DFT results

PrNiP in P6₃/mmc
functional: r2SCAN
ρλ figure of merit along the worst transport axis: 38.9 ×10⁻¹⁶ Ω m²